Simulation summary

Ga₄Sb₂O₉ in #55 by r2SCAN + spin-orbit coupling → valence-band spin splitting Δ_v 0.00 meV, α (VB spin splitting) 0.00 eV Å, spin splitting of the conduction band 0.00 meV, conduction-band spin-splitting coefficient α 0.00 eV Å